{"compound": "cubic CuMoV2", "space_group": "Fm-3m", "method": "GGA-PBEsol", "remark": "doubtful", "resistivity at 300 K [μΩ cm]": 55.4}
{"compound": "monoclinic Ga2Te3", "space_group": "Cc", "system": "missing Ga atom (VGa), on the 4a site, fractional coordinates 0, 0.09, 0", "method": "r2SCAN+rVV10 with HSE06 band edges", "zero phonon line (hole capture at charge -3) [eV]": 0.71, "relaxation energy (hole capture at charge -3) [eV]": 0.14, "mean phonon energy (hole capture at charge -3) [meV]": 17, "lower bound on the Huang Rhys factor (hole capture at charge -3)": 8.0, "classical barrier to nonradiative capture (hole capture at charge -3) [eV]": 0.61, "emission peak if radiative (hole capture at charge -3) [eV]": 0.58}
{"compound": "Zn3CrO6", "space_group": "R3", "method": "GGA-PBEsol", "remark": "doubtful: two programs disagree under PBEsol", "extinction coefficient at 589 nm": 1.243}
{"compound": "monoclinic AmCl8Cs2", "space_group": "C2/m", "method": "r2SCAN+rVV10", "distance to the next valence band of its spin [eV]": 0.19}
{"compound": "hexagonal Bi5HfLa3", "space_group": "P63/mcm", "system": "neutral missing Bi atom (VBi), Wyckoff 4d, x = 1/3, y = 2/3, z = 0, bismuth-rich growth", "method": "r2SCAN+rVV10", "unrelaxed formation energy [eV]": 1.95}
{"compound": "orthorhombic Ag3Se2TaTe2", "space_group": "Cmm2", "method": "r2SCAN+rVV10 and r2SCAN", "strongest infrared line [cm-1]": 253, "strongest infrared line's intensity [km/mol]": 66.7, "total infrared intensity [km/mol]": 182, "highest polar longitudinal frequency [cm-1]": 258}
{"compound": "tetragonal CdIn2Po4", "space_group": "I-4", "method": "r2SCAN+rVV10", "volume [Å³ per atom]": 37.8}
{"compound": "trigonal S2Se4Zr3", "space_group": "P3m1", "method": "r2SCAN+D3(BJ)", "density [g/cm³]": 4.907, "mean distance to the nearest neighbour [Å]": 2.632, "lattice constant a [Å]": 3.746, "lattice constant c [Å]": 18.20, "mean distance from the Zr site to its 6 nearest neighbours [Å]": 2.647}
{"compound": "monoclinic ZrSe3 (001) covered by antiperovskite Sr3BiN (110)", "method": "r2SCAN+rVV10 with HSE06 band edges", "conduction offset (film less substrate) [eV]": 0.38}
{"compound": "amorphous Si68Al32 oxide", "method": "r2SCAN+rVV10", "remark": "a learned potential made the glass; this method failed its lab check; its conductivities tend to be low", "Allen-Feldman thermal conductivity (100 K) [W/(m K)]": 0.440, "Allen-Feldman thermal conductivity (150 K) [W/(m K)]": 0.619, "Allen-Feldman thermal conductivity (200 K) [W/(m K)]": 0.746, "Allen-Feldman thermal conductivity (250 K) [W/(m K)]": 0.838, "Allen-Feldman thermal conductivity (400 K) [W/(m K)]": 1.00, "Allen-Feldman thermal conductivity (500 K) [W/(m K)]": 1.06}
{"compound": "monoclinic C12H16N6O2", "space_group": "C2/c", "method": "r2SCAN+rVV10", "formation energy [eV per atom]": -0.19}
{"compound": "cubic AlCuF4", "space_group": "P-43m", "system": "at 4 GPa", "method": "GW (G₀W₀@LDA)", "calculated band gap [eV]": 4.09}
{"compound": "tetragonal Bi2Ti4Zn", "space_group": "I4/mcm", "method": "r2SCAN meta-GGA", "electrons per atom (filled shells, Bi 6p)": 3.8, "band centre from the Fermi level (filled shells, Bi 6p) [eV]": -3.16}
{"compound": "triclinic Ag2CaF6", "space_group": "P-1", "method": "r2SCAN+rVV10", "log moment slope with log volume": 0.20, "hydrostatic bulk modulus [GPa]": 68.7}
{"compound": "Au5Pd4", "system": "slab model of the (100) surface, roughly 8 Å in thickness, a {110} face of the cubic parent, outermost gold substituted with zinc", "method": "HSE06 hybrid DFT", "calculated band gap [eV]": 0.00}
{"compound": "orthorhombic Si6Ti2V", "space_group": "C222", "method": "r2SCAN meta-GGA", "phonon energy below which half of the resistivity at 77 K lies [meV]": 28}